Calculated properties

| Formula | Space group | Method | Result |
|---|---|---|---|
| HfMo3Se2Te6 | P3m1, #156 | r²SCAN+rVV10 | cell volume V 306.7 Å³; number of atoms in the cell 12 |
| Mg6AlSn | P-6m2, #187 | PET-MAD-S 1.6 (machine-learned potential) | cell volume V 171.0 Å³; number of formula units Z 1; volume per atom 21.38 Å³ |
| BeSiP2 | Pmn21, #31 | rSCAN | cell volume V 133.3 Å³; number of atoms in the cell 8 |
| Cu2CdSiTe4 | Aem2, #39 | r2SCAN | cell volume V (Z = 4) 898.9 Å³; volume per atom 28.09 Å³ |
| MoPd6Al | P4/mmm, #123 | r2SCAN | cell volume V (8 atoms) 117.8 Å³; volume per atom 14.72 Å³ |
| MgCdZn4Se6 | Pmm2, #25 | PET-OMat-S+D3(BJ) (machine-learned potential) | cell volume V 289.6 Å³; number of formula units Z 1; volume per atom 24.13 Å³ |
| TiNb2AlC2 | P63/mmc, #194 | PBEsol | cell volume V 154.0 Å³; number of atoms in the cell 12; volume per atom 12.83 Å³ |
| La2Pt3Zn5 | Ibam | r2SCAN | cell volume V (Z = 4) 766.8 Å³; volume per atom 19.17 Å³ |
| LaZn4 | Cmcm, #63 | PBEsol | cell volume V (Z = 4) 375.7 Å³ |
| PtGaGe | F-43m, #216 | LDA | cell volume V 206.2 Å³; number of formula units Z 4 |
| GdYH2O2 | Pmc21, #26 | r2SCAN | cell volume V (12 atoms) 153.8 Å³ |
| CsNi3PbSn4 | P3m1, #156 | r2SCAN | cell volume V (Z = 1) 239.5 Å³ |